Simulation summary

In experiments on Sb2S3 (Pnma), the formation enthalpy is -34.656 kcal/mol (antimonite, 298 K). With DFT (r2SCAN), we obtain for stibnite Sb₂S₃ (space group Pnma) a formation energy from the elements of -0.31 eV per atom.

Calculations on Si on As's site in Ba2SrAs4 (space group Fdd2) (site 16b at 0.08 0 0.01) with r2SCAN+rVV10 with HSE06 band edges yield a transition level ε(0/+) measured from the VBM of 0.29 eV, a transition level ε(0/+) measured down from the CBM of 0.89 eV, a transition level ε(-/0) measured from the VBM of 0.75 eV and a transition level ε(-/0) measured down from the CBM of 0.43 eV.